compound, space group, case, functional, result
intermetallic Ba₃NiZn₃, C2/m, -, r²SCAN, ΔH_f -0.12 eV/atom
cadmium sulfide (CdS), P6₃mc, "S on the Cd site, 2b site (1/3, 2/3, 0.25)", DD-RSH-CAM, (−1/−2) defect level above the top of the valence band 2.50 eV; (−1/−2) defect level below the bottom of the conduction band 0.28 eV
copper cadmium gallium telluride (CuCd₂GaTe₄), I4̄2m, -, r²SCAN, ΔH_f -0.43 eV/atom
cesium gold fluoride (CsAuF₆), R3̄, -, r²SCAN, volume 17.8 Å³ per atom
Sc2Mo3Ge4, Pnma, -, r²SCAN, elastic modulus c11 291 GPa; elastic modulus c12 86.2 GPa; elastic modulus c13 99.5 GPa; elastic modulus c22 302 GPa; elastic modulus c23 110 GPa; elastic modulus c33 278 GPa
Na₅CuSbAs, R3m, -, HSE, ΔH_f -0.43 eV/atom
intermetallic Ni₅AgCu₄Bi₂, Cm, -, r²SCAN, volume 13.7 Å³ per atom
intermetallic La₂Y₂In₃, Cmmm, -, r²SCAN, electric field gradient V_zz at La -9.02 ×10²¹ V/m²; EFG asymmetry parameter η at the La site 0.35; magnitude of the La quadrupole coupling constant 44.9 MHz; highest ν_NQR(La) 9.51 MHz; electric field gradient V_zz at Y 0.10 ×10²¹ V/m²; EFG asymmetry parameter η at the Y site 0.25